Compound, Space group, Case, Functional, Remark, top zone-centre optical mode [cm^-1]
RbMg4Sb3, P4/mmm, at 2 GPa, r2SCAN, without LO-TO splitting, 290
Ca3Sn2O7, "Cmc2_1, no. 36", -, r2SCAN, without LO-TO splitting, 712
SrAuScSe3, "P2_1/m, no. 11", -, r2SCAN, has imaginary modes; without LO-TO splitting, 253
Cd2Br3F, "C2/m, no. 12", -, r²SCAN+rVV10, without LO-TO splitting, 327
ordered Ga1.5Al0.5PN, "Amm2, no. 38", -, PET-OMat-S (machine-learned potential), without LO-TO splitting, 531
Ag2Zn, I4/mmm, +2.4% biaxial strain in the (100) plane, MACE-MPA-0 (machine-learned potential), doubtful: it relaxed to a cell whose proportions differ from the given one's by over 8%; without LO-TO splitting, 144
SrYScTe4, "P2/m, no. 10", -, PBEsol, without LO-TO splitting, 223
FeHfCl6, "C2/c, no. 15", -, r²SCAN+U+rVV10, has imaginary modes; without LO-TO splitting, 332
alpha-VIr, -, "+2.4% strain along the [010] axis, no transverse cell relaxation", SG4, without LO-TO splitting, 326
ordered GeS0.25Se0.25Te0.5, "R3m, no. 160", (0001) in-plane biaxial strain of -1.5%, PBEsol, without LO-TO splitting, 232
C3H4N4, "P-1, no. 2", -, r²SCAN+rVV10, without LO-TO splitting, 3324
SrCaNBr, R-3m, on the lattice of SrCaNI, r2SCAN, without LO-TO splitting, 434